| crystal | space group | theory | result |
|---|---|---|---|
| Zr5CuBi3 | P6_3/mcm, No. 193 | r²SCAN+rVV10 | cell volume V (18 atoms) 389.7 Å³; volume per atom 21.65 Å³ |
| Ti3Fe9Si4 | Pm-3m, No. 221 | DFT (PBE) | cell volume V 181.6 Å³; number of atoms in the cell 16 |
| delta-NiIn | - | DFT (PBEsol) | cell volume V 29.82 Å³; number of atoms in the cell 2 |
| Cs2PtI4 | P4/mmm, No. 123 | r²SCAN+rVV10 | cell volume V (7 atoms) 341.2 Å³; volume per atom 48.74 Å³ |
| Sr2CaHg3 | P-3m1, No. 164 | DFT (PBEsol) | cell volume V (Z = 1) 172.6 Å³ |
| Li3PS4 | P-43m, No. 215 | DFT-LDA | cell volume V (Z = 1) 197.2 Å³; volume per atom 24.65 Å³ |
| wurtzite AlP | P6_3mc, No. 186 | SevenNet-0 (machine-learned potential) | cell volume V 83.33 Å³; number of atoms in the cell 4 |
| NaAg2AuS2 | C2/m, No. 12 | SevenNet-l3i5 (machine-learned potential) | cell volume V 355.6 Å³; number of atoms in the cell 12 |
| Zn2SiGeP4 | Pc, No. 7 | r2SCAN meta-GGA | cell volume V 310.3 Å³; number of formula units Z 2 |
| ordered Zr0.5Hf0.5C | R-3m, No. 166 | r2SCAN meta-GGA | cell volume V (hexagonal axes) 153.3 Å³; number of atoms in the cell 12 |
| CuAl | Pnma | HSE06 hybrid DFT | cell volume V (Z = 4) 112.7 Å³ |
| Cs2PdO2 | Immm, No. 71 | SevenNet-l3i5+D3(BJ) (machine-learned potential) | cell volume V (Z = 2) 208.0 Å³ |